Computed values

At the HSE06 with spin–orbit coupling level, conduction-band electrons in LaBN₂ (space group P1̄) shows a Seebeck coefficient α for a doping density of 1e+18/cm³ at 600 K of -667 uV/K, a Seebeck coefficient α for a doping density of 1e+19/cm³ at 600 K of -469 uV/K, a Seebeck coefficient α for a doping density of 1e+20/cm³ at 600 K of -274 uV/K and a Seebeck coefficient α for a doping density of 1e+21/cm³ at 600 K of -97 uV/K.

According to r2SCAN+U, BaCu₂GeO₄ (space group I4₁/acd) (temperature: 300) has a lattice thermal conductivity along the most conductive direction at 300 K (BTE, r2SCAN+U) of 2.04 W/mK, a directionally averaged isotopically pure lattice thermal conductivity κ_lat at 300 K from the Boltzmann transport equation with r²SCAN+U of 1.53 W/mK, a four-phonon contribution to the total scattering rate of heat-carrying phonons at 300 K (BTE, r2SCAN+U) of 10.5 %, a phonon mean free path at 50% cumulative lattice thermal conductivity at 300 K (BTE, r2SCAN+U) of 6.2 nm, a κL along a at 300 K (BTE, r2SCAN+U) of 1.27 W/mK and a lattice thermal conductivity along the b axis at 300 K (BTE, r2SCAN+U) of 1.27 W/mK.

According to r2SCAN+U, MnGaPaO₅ (space group C2/c) has a magnitude of the spin contribution to the manganese magnetic moment in the presence of SOC of 3.94 μ_B.

According to r²SCAN, Hf₃WAl₈ (space group R3m) has a ħω_p of 3.39 eV, a square root of the mean-square Fermi velocity of 4.48 ×10⁵ m/s, a ρλ of 20.6 ×10⁻¹⁶ Ω m², an ωp,min of 3.32 eV, a maximum Drude plasma frequency of 3.53 eV and a product of resistivity and electron mean free path along the most favourable axis of 19.6 ×10⁻¹⁶ Ω m².

At the r²SCAN level, NbPd14In (space group P4/mmm) shows a free-carrier plasma energy without interband screening of 3.88 eV, a lowest of the three principal unscreened plasma energies of 3.52 eV, a plasmonic figure of merit −ε′/ε″ at 633 nm of 0.55, a solar absorptance of an opaque sample of 31 %, a visible light transmittance of a 10 nm film of 17 % and a spectral extent of optical hyperbolicity of 0.00 eV.

At the r²SCAN level, Ta₂NiRh₂ (space group Cmc2₁) shows a colour parameter L* of 75, a colour parameter a* of 1, a yellowness (b*) of -4 and a chroma C* of 4.

At the r2SCAN with HSE06 band edges level, antisite vanadium on the calcium sublattice in Ca₂VO₄Cl (space group Pbcm) (crystallographic site 4d, (x, y, z) = (0.36, 0.53, 0.25)) shows an E_ZPL (hole capture, initial charge 0) of 2.86 eV, a reorganisation energy λ for hole capture by a centre of charge 0 of 0.94 eV, a mean phonon energy of the q → q + 1 hole-capture transition with q = 0 of 63 meV, a Huang–Rhys factor (lower bound) for hole capture in the 0 charge state of 15.0 and a photoluminescence peak energy for radiative recombination of a valence-band hole with the defect in charge state 0 of 1.92 eV.

At the r2SCANh level, Bi₅Ti₂Ta₁₅Nb₂O₅₄ (space group P1) shows a mean atomic volume of 12 Å³/atom.